Calculations on Ba2HgAuAs2 (space group P-6m2) with LDA yield a unit cell volume (6 atoms) of 163.1 Å³. Calculations on W2Co3PtNi2 (space group Pmm2) with N12 yield a cell volume V (Z = 1) of 96.50 Å³. Calculations on Hf2TiVO8 (space group Pmmm) with r²SCAN yield a cell volume of 271.2 Å³ and a number of atoms in the cell of 24. Calculations on YCu4Al (space group Cmmm) with r²SCAN yield a unit cell volume (Z = 2) of 180.6 Å³ and a volume per atom of 15.05 Å³. With WC, we obtain for BaAgGe (space group P4/nmm) a unit cell volume of 162.1 Å³ and a number of formula units Z of 2. Calculations on YInSc2Al2N6 (space group Cm) with r²SCAN yield a unit cell volume (24 atoms) of 267.4 Å³. With r²SCAN, we obtain for B8 baria a unit cell volume of 82.16 Å³ and a number of atoms in the cell of 4. Calculations on TlBi2InTe4 (space group R-3m) with r²SCAN+rVV10 yield a unit cell volume (hexagonal axes, Z = 3) of 811.9 Å³. Calculations on Ti2Al (space group P-62m) with r²SCAN yield a unit cell volume of 100.1 Å³ and a number of formula units Z of 2. Calculations on SnPb (space group P4/mmm) with LDA yield a conventional cell volume of 54.73 Å³, a number of atoms in the cell of 2 and a volume per atom of 27.36 Å³. Calculations on NiAgPb4 (space group P4/mmm) with r²SCAN+rVV10 yield a volume of the unit cell (6 atoms) of 152.0 Å³. With r²SCAN-L, we obtain for LiSi2As3 (space group Imm2) a unit cell volume of 258.3 Å³ and a number of formula units Z of 2. With LDA, we obtain for stannic sulfide (space group Pna21) a volume of the unit cell of 302.3 Å³ and a number of atoms in the cell of 12. Calculations on 2H-SiGe with PBEsol yield a cell volume V (4 atoms) of 84.84 Å³. With r²SCAN, we obtain for NbIr (space group Pmma) a volume of the unit cell (Z = 6) of 190.3 Å³. With PBE+D3(BJ), we obtain for AlB5N4P2 (space group P3m1) a volume of the unit cell (Z = 1) of 130.9 Å³. With PBEsol, we obtain for CaTaNb2O6 (space group Amm2) a conventional cell volume of 247.1 Å³ and a number of formula units Z of 2. Calculations on TiGe2O6 (space group P-31m) with MACE-MPA-0 (machine-learned potential) yield a cell volume (Z = 1) of 89.50 Å³. Calculations on SrWO2N (space group Pmma) with r²SCAN yield a cell volume V of 125.7 Å³ and a number of atoms in the cell of 10. With PBEsol, we obtain for CdZnSnO4 (space group Pmma) a conventional cell volume (14 atoms) of 181.9 Å³ and a volume per atom of 13.00 Å³. Calculations on Bi2MnAlO6 (space group R3) with PBEsol yield a volume of the conventional unit cell (hexagonal axes) of 347.3 Å³, a number of atoms in the cell of 30 and a volume per atom of 11.58 Å³. Calculations on GaMo4S8 (space group F-43m) with PBEsol yield a unit cell volume (Z = 4) of 903.8 Å³. With HSEsol, we obtain for Pb3GeS3Se (space group Pmmm) a unit cell volume of 198.1 Å³ and a number of formula units Z of 1. Calculations on In2As (space group P63/mmc) with r²SCAN yield a cell volume V (Z = 2) of 143.1 Å³ and a volume per atom of 23.86 Å³.